At the r²SCAN+rVV10 level, hexagonal Er3CuSiS7 in P6_3 shows a maximum electromechanical coupling coefficient k_t² of 15.4 %, a maximum longitudinal piezoelectric strain coefficient of 31.7 pC/N, a maximum longitudinal piezoelectric stress coefficient of 1.59 C/m², a maximum effective transverse piezoelectric coefficient e31,f of 1.42 C/m², a highest longitudinal piezoelectric g constant of 156.4 mV m/N and a highest thin-film figure of merit for energy harvesting (e31,f²/ε) of 12.1 GPa.
According to r2SCAN meta-GGA, hexagonal RhRu3 in P-6m2 has a frequency of the lowest Γ-point optical mode (negative values denote imaginary frequencies) of 124.7 cm^-1, a ρ_ph(300 K) in the ab plane of 7.945 μΩ cm, a phonon contribution to the c-axis resistivity at 300 K of 11.26 μΩ cm, a λ of 0.429 and a mean free path of electrons at 300 K of 7.325 nm.
According to r²SCAN+D4, rhombohedral ScSbO3 in R-3 has a mean atomic volume of 16 A^3/atom.
According to DFT (PBEsol), Sn_Al in wurtzite aluminum nitride in P6_3mc (1 in 24) has a cell spin magnetic moment of 0.926 μ_B and a max. atomic spin moment m_s of 0.204 μ_B.
At the r²SCAN+rVV10 level, Eu2PO3N in P-1 shows a magnetic moment per atom of 2.0 μB/atom.
According to r²SCAN+rVV10, cubic CsTlF2 in Fm-3m has a lowest optical phonon frequency of 40 cm^-1 and a width of the negative-permittivity region between 30 and 330 cm⁻¹ of 177 cm^-1.
According to DFT (PBE), a (001)-oriented slab of MoGe2 (molybdenum digermanide) (about 12 Å thick, with As for the outermost Ge) has a work function of 4.7 eV.
At the DFT-LDA level, BaZn2(PO4)2 in P321 shows a computed smallest direct band-gap energy E_g,dir of 4.41 eV.
At the r²SCAN+rVV10 level, monoclinic ThCBr in P2_1/c shows a formation energy per atom of -1.3 eV atom⁻¹.
According to r2SCAN meta-GGA, orthorhombic Tl4Cu3F12 in Immm has a D_calc of 6.98 g/cm^3 and an E_coh of 3.46 eV atom⁻¹.
According to r²SCAN+rVV10, KCuCO3 in P21/m has a D_calc of 3.36 g/cm^3, an energy relative to the most stable decomposition products of 20 meV/atom and an E_coh of 5.04 eV atom⁻¹.
At the r2SCAN meta-GGA level, triclinic NaNbBr2Cl6 in P-1 shows an ion-clamped dielectric constant of 3.78.
At the r2SCAN meta-GGA level, monoclinic Zn2H2(BF4)F in Cm shows a mean atomic volume of 12 A^3/atom.
At the r2SCAN meta-GGA level, trigonal Zr3TiPb2N2 in P3m1 shows a D_calc of 9.18 g/cm^3, an E_coh of 5.70 eV atom⁻¹ and a density of states at the Fermi level of 0.47 per eV per atom.
According to DFT (PBEsol), PdCuSn2 in P-3m1 has a frequency of the lowest Γ-point optical mode (negative values denote imaginary frequencies) of 120.2 cm^-1, a ρ_ph(300 K) in the ab plane of 7.424 μΩ cm, a phonon contribution to the c-axis resistivity at 300 K of 12.12 μΩ cm, a λ of 0.365 and a mean free path of electrons at 300 K of 12.49 nm.
According to r²SCAN+rVV10, trigonal In3AsTe2Br2 in P3m1 has a computed electronic band gap of 1.3 eV.
According to r2SCAN meta-GGA, orthorhombic AcNbO4 in Cmc2_1 has a magnetic moment per atom of 0.0 μB/atom.
According to r²SCAN+rVV10, orthorhombic RbI2Br in Pnma has a D_calc of 4.45 g/cm^3, an energy relative to the most stable decomposition products of -9 meV/atom and an E_coh of 2.31 eV atom⁻¹.
At the DFT (PBE) level, rhombohedral Y2LuScO6 in R3 shows a static ε_r of 18.
At the DFT (PBEsol) level, cubic ceria shows a hole eff. mass (directional harmonic avg.) of 1.348 m_e.
At the DD-r²SCANH level, HT-lithium cobalt oxide shows a computed electronic band gap of 4.4 eV.
According to MACE-MPA-0 (machine-learned potential), tetragonal MoSiC2 in P-4m2 has a frequency of the lowest Γ-point optical mode (negative values denote imaginary frequencies) of 206.1 cm^-1.
At the r²SCAN+U level, monoclinic Rb2FeI2Br2 in P2 shows a formation energy per atom of -1.3 eV atom⁻¹.
According to DFT (PBE), cubic boron arsenide (at 10 GPa) has a computed electronic band gap of 1.1 eV. Experiment gives BAs (zincblende, F-43m) at ambient pressure a band gap of 1.82 eV.